Computed values

According to r²SCAN+rVV10 with HSE06 band edges, F_S in Hf2TiS6 (No. 12) (site 4i at 0.37 0 0.98) (remark: further charges may be stable) has an emission width at 300 K (hole capture at charge 0) of 0.33 eV.
According to r²SCAN+SOC, V5Au (No. 65) has a density of states within about 0.2 eV of the Fermi level of 0.879 states/eV per atom.
According to DFT (PBEsol), the (001) surface of PbSn2S2Se (Cmc21) (8.8 Å film) has a calculated smallest direct gap of 0.937 eV.
According to DFT (PBEsol), CsRb2Na3As2 (R-3m) has a volume of 37.0 Å³/atom.
According to r2SCAN meta-GGA, orthorhombic BaSi2 (temperature: 300) has a lattice thermal conductivity along c at 300 K by the Boltzmann equation in r2SCAN of 1.45 W/(m K). In the lab, it shows a thermal conductivity of 1.55 W/(m K) (293 K).
According to r2SCAN meta-GGA, Ba4CuZn3Si19 (R3c) has a volume of 21.0 Å³/atom.
According to r²SCAN+rVV10, SrInSnH (P3m1) has a nearest neighbours (In–H) of 1.91 Å, a nearest neighbours (Sr–H) of 2.70 Å and a nearest neighbours (In–Sn) of 2.80 Å.
According to r2SCAN meta-GGA, MnAlPa2O8 (No. 12) has a sizes of spin moments (with spin-orbit coupling, Mn) of 3.20 μB.
At the r2SCAN meta-GGA level, SrCoIrGe2 (No. 119) shows a quadrupole coupling size (Co) of 38.8 MHz, a highest NQR line (Co) of 8.31 MHz, a field gradient Vzz (Ge) of 7.05 ×10²¹ V/m², a field gradient's asymmetry (Ge) of 0.46, a quadrupole coupling size (Ge) of 33.4 MHz and a highest NQR line (Ge) of 5.48 MHz.
According to r²SCAN+rVV10, Pnma MoO3(100) on F-43m CdTe(110) has a work of separation of 0.173 J/m², a shortest distance across of 2.99 Å and an interface dipole of 0.870 eV.
At the r²SCAN+rVV10 level, K3Br2Cl (No. 164) shows a field gradient Vzz (Br) of 0.84 ×10²¹ V/m², a field gradient's asymmetry (Br) of 0.00, a quadrupole coupling size (Br) of 6.25 MHz, a highest NQR line (Br) of 3.13 MHz, a field gradient Vzz (Cl) of -0.66 ×10²¹ V/m² and a field gradient's asymmetry (Cl) of 0.00.
At the r2SCAN meta-GGA level, BaNb4O6 (P4/mmm) shows a thermal expansion at 300 K (a) of 5.6 ppm/K, a thermal expansion at 300 K (b) of 5.6 ppm/K and a thermal expansion at 300 K (c) of 8.6 ppm/K.
At the r2SCAN meta-GGA level, Ag2F5 (No. 12) shows an energy above hull of 0.0 meV/atom, a cohesive energy of 2.70 eV/atom and a density of 5.19 g/cm³.
According to HSE06 hybrid DFT, Ti3MoRu4 (No. 47) has a density of states within about 0.2 eV of the Fermi level of 0.465 states/eV per atom.
According to rev-vdW-DF2, Pb2H2Cl4 (No. 14) has a mean electron effective mass of 0.73 m_e.
At the HSE06 + spin-orbit coupling level, hole-type charge carriers in Sn3As4 (No. 215) shows a Seebeck coefficient at 300 K (doping 1e+18 per cm³) of 641 μV/K, a Seebeck coefficient at 300 K (doping 1e+19 per cm³) of 443 μV/K, a Seebeck coefficient at 300 K (doping 1e+20 per cm³) of 246 μV/K and a Seebeck coefficient at 300 K (doping 1e+21 per cm³) of 66 μV/K.
At the r2SCAN meta-GGA level, Ir4Si5 (No. 11) shows a states at the Fermi level of 0.14 per eV per atom.
At the r2SCAN meta-GGA level, Mn2N (No. 12) shows a shear modulus of 98.8 GPa, a Young's modulus of 226 GPa, a Poisson ratio of 0.15, a density of 6.21 g/cm³, a hydrostatic bulk modulus of 106 GPa and a universal anisotropy index of 0.18. Measurements on Mn2N (phase not stated) find a density of 6.51 g/cm³ (X-ray).
At the r2SCAN meta-GGA level, BaMgSbF7 (No. 14) shows a formation energy of -3.37 eV/atom.
At the r²SCAN+U level, Fr2LiCeBr6 (No. 225) shows a magnetisation of 0.032 T.
According to r2SCAN meta-GGA, V2B (No. 140) has a states at the Fermi level per eV per atom of its element (V 3d) of 0.78 and a states at the Fermi level per eV per atom of its element (B 2p) of 0.058.
According to r2SCAN meta-GGA, Bi4O3(BO3)2 (P21/c) (at 300 K) has a cubic forces at classical thermal displacements percent of harmonic of 14, a four phonon percent of heat carrying phonons scattering of 23 and a tunnelling percent of conductivity of 58.
At the r2SCAN meta-GGA level, NaGd2CuS4 (Cmcm) shows a band centre from the valence band top (filled shells, S 3p) of -2.80 eV.
At the DFT (PBEsol) level, LiBiTi2O6 (No. 25) shows a volume of 13.0 Å³/atom.
At the HSE06 hybrid DFT level, Nb2CuSi2 (No. 71) shows a formation energy of -0.58 eV/atom.
According to optB88-vdW, LaIrGe2Si (No. 107) has a density of states within about 0.2 eV of the Fermi level of 0.339 states/eV per atom.
According to r2SCAN meta-GGA, KBeMnS3 (Cmcm) has an energy above hull of 13 meV/atom, a cohesive energy of 3.97 eV/atom and a density of 2.71 g/cm³.
According to r²SCAN with HSE06 band edges, Ti_Ta in ScTaO4 (No. 30) has an emission width at 300 K (electron capture at charge 0) of 0.69 eV.
At the r²SCAN+rVV10 level, AgP15 (No. 2) (at 300 K) shows a lattice thermal conductivity of 2.9 W/(m K), an isotopically pure lattice thermal conductivity of 2.9 W/(m K), a lattice thermal conductivity in 100 nm grains of 2.2 W/(m K), a lattice thermal diffusivity of 1.7 mm²/s, an isochoric heat capacity of 1.72 MJ/(m³ K) and a heat capacity weighted anharmonic linewidth percent of frequency of 1.6.
According to r²SCAN+rVV10, a disordered solid solution of (Bi0.9445Au0.0555)2Se3 (No. 166) (remark: The cell didn't keep the structure that is given, since its atoms moved up to 1.3 Å from their sites, so its values are those of a distorted form) has a formation energy of -0.39 eV/atom.
At the DFT-LDA level, Pd substituting for Cu (6-fold site) in ScCu5 (P6/mmm) (10% Pd) shows a density of states within about 0.4 eV of the Fermi level of 0.520 states/eV per atom.
According to r²SCAN+rVV10, Ta35AgTe5Se5 (No. 79) has a density of 13.32 g/cm³, an energy above competing phases of 49 meV/atom, a cohesive energy of 7.20 eV/atom and a states at Fermi level of 0.64 per eV per atom.